Simulation summary

Compound & Space group & Functional & Result \\
\hline
LiYTe2 & P3m1 & r²SCAN & unit-cell volume 126.0 Å³; number of atoms in the cell 4 \\
rhombohedral barium titanate & - & PW91 & unit-cell volume (hexagonal axes) 200.5 Å³; number of atoms in the cell 15 \\
BiSe$_{4}$V & No. 187 & PBE+D3(BJ) & unit-cell volume (6 atoms) 137.9 Å³ \\
BiO$_{2}$Y$_{2}$ & No. 139 & r²SCAN & unit-cell volume 201.9 Å³; number of formula units Z 2; volume per atom 20.19 Å³ \\
InNpBr4 & C2/c & r²SCAN+rVV10 & unit-cell volume (24 atoms) 860.9 Å³; volume per atom 35.87 Å³ \\
FeRu2P3 & Pnma & r²SCAN & unit-cell volume (24 atoms) 308.4 Å³ \\
GeO$_{12}$Si$_{4}$Sn & No. 5 & PET-OMat-S+D3(BJ) (machine-learned potential) & unit-cell volume 484.4 Å³; number of formula units Z 2; volume per atom 13.46 Å³ \\
Rb3Co4O8 & P1 & r²SCAN+U & unit-cell volume (Z = 1) 256.4 Å³ \\